Calculated properties

Ti9V3Ga4 (R32) / GGA-PBEsol / mean atomic volume: 15.0 A^3/atom
Mn2CoGe2 (P-6m2) / r2SCAN meta-GGA / mean atomic volume: 14.6 A^3/atom
YPd2Ga (Fm-3m) / r2SCAN, for the best-conducting or the mean polarisation / Epl of the lowest plasmon mode (best-conducting or average polarization): 13.31 eV
LuCoSi2 (Cmcm) / r2SCAN meta-GGA / calculated density: 8.03 g/cm3 / cohesion energy: 5.26 eV/atom / density of states at the Fermi level: 0.285 per eV per atom
ordered CoGa0.5Al0.5 (Fm-3m) / r2SCAN meta-GGA / mean atomic volume: 11.5 A^3/atom
Hf2MoNbN4 (I-4m2) / SevenNet-l3i5 (machine-learned potential) / minimum optical phonon frequency ω_min at the Γ point (imaginary modes negative): 70.32 cm-1
W2FeSi2 (Immm) / r2SCAN meta-GGA / calculated density: 12.23 g/cm3 / cohesion energy: 6.07 eV/atom / density of states at the Fermi level: 0.45 per eV per atom
Cs2ZnPdF6 (Fm-3m) / r2SCAN+rVV10 / calculated density: 5.87 g/cm3 / cohesion energy: 3.79 eV/atom
Si2GeSn (R3m) / GGA-PBEsol / lattice constant a: 4.065 Å / c-axis lattice parameter: 20.12 Å / calculated density: 4.282 g/cm3 / average nearest-neighbor distance: 2.450 Å / minimum interatomic distance excluding H atoms: 2.397 Å
Na2HgO2 (I4/mmm) / GGA-PBEsol / elastic modulus C33: 172.3 GPa / elastic modulus C44: 13.54 GPa / isotropic Poisson ratio (VRH): 0.285 / isotropic aggregate VP: 3.625 km/s / transverse sound velocity vt of the polycrystalline aggregate: 1.988 km/s / Debye temperature ΘD from the average sound velocity: 264.9 K
CuF3 (copper(III) fluoride) (Pm-3m) / r2SCAN meta-GGA / calculated density: 3.88 g/cm3 / decomposition energy ΔEd (compound minus competing phases): 48 meV/atom / cohesion energy: 3.25 eV/atom
NiAgIn2 (Fm-3m) / PET-OMat-S (machine-learned potential) (remark: without LO-TO splitting) / highest Γ-point phonon frequency: 131 cm-1
InAl2PAs2 (I-4m2), +0.75% (001) biaxial strain / r2SCAN meta-GGA / calculated direct band gap: 1.701 eV
Sr9Ca4 (I4/m), no spin / GGA-PBE / mean atomic volume: 50.2 A^3/atom
ordered Sn0.25Ge0.75 (P-6m2), In-on-Sn substitution (In_Sn), dopant: In, 12.5% / MS2 / calculated energy gap between occupied and unoccupied states: 0.000 eV
Ac3Pt (P-3m1) / GGA-PBEsol / mean atomic volume: 38.7 A^3/atom